First-principles data

LiPd4H3 in Immm by r2SCAN -> crystallographic density D_x 8.85 g/cm³, formation energy with respect to competing phases 29 meV/atom, cohesive energy 3.33 eV per atom, density of states at the Fermi level 0.26 per eV per atom
CoV2O6 (cobalt metavanadate) in C2 by r²SCAN+U -> crystallographic density D_x 2.86 g/cm³
PaIr3 in Pm-3m by PBEsol -> crystallographic density D_x 20.38 g/cm³, density of states at the Fermi level 0.44 per eV per atom
NaMnP in P4/nmm by r²SCAN+rVV10 -> crystallographic density D_x 3.27 g/cm³, formation energy with respect to competing phases -145 meV/atom, cohesive energy 3.41 eV per atom; vs expt.: density 3.13 g/cm³ (Cu2Sb type, measured density)